Calculated properties

Calculations on ordered Ge0.5625Si0.4375 (space group P3m1) with PBEsol yield an energy of formation of 0.0 eV per atom.
Calculations on Nb8Al (space group Fmmm) with r2SCAN yield an energy of formation of -0.1 eV per atom.
With r2SCAN, we obtain for stannite Cu2CdSnSe4 (space group I-42m) an energy of formation of -0.5 eV per atom.
Calculations on TiTe3 (space group P21/m) with HSE06+D3(BJ) yield an energy of formation of -0.6 eV per atom.
With r2SCAN, we obtain for Sr2YTcO6 (space group P21/c) an energy of formation of -2.9 eV per atom.
With MACE-MPA-0 (machine-learned potential), we obtain for Fe3Pd4 (space group R3) an energy of formation of 0.0 eV per atom.
Calculations on Ru5InSi4 (space group P4/mmm) with r2SCAN yield an energy of formation of -0.6 eV per atom.
With r2SCAN, we obtain for Pd2Pt2Cu (space group Immm) an energy of formation of -0.1 eV per atom.
With r2SCAN+U, we obtain for TlNiPdF5 (space group Imma) an energy of formation of -1.9 eV per atom.
With PBEsol, we obtain for TaTiW2Mo2 (space group I4/mmm) an energy of formation of -0.1 eV per atom.
Calculations on C12H32Br2CoO10 (space group P-1) with r2SCAN+rVV10 yield an energy of formation of -0.5 eV per atom.
Calculations on VNiRuRh (space group Pmmm) with r2SCAN yield an energy of formation of -0.3 eV per atom.